DFT results

crystal  symmetry  method  remark  result
F$_{40}$Mg$_{7}$Sb$_{8}$Sn  P1  r²SCAN  -  total magnetization 0.00 μB per formula unit
In$_{3}$V$_{4}$W  P4/mmm  PBEsol  another spin order may be lower  magnetic moment per formula unit 0.87 μB
SrCu2As2  I4/mmm  r2SCAN+rVV10  -  net magnetic moment 0.00 μB/formula unit
Al2O3  Pm  r²SCAN  -  net magnetic moment 0.00 μB/formula unit